First-principles data

Within PBEsol+DMFT, hexagonal InNi3 (0001) (space group #194) (10.4 Å thick) is found to have a linear specific heat coefficient γ of 39.008 mJ/(mol K²).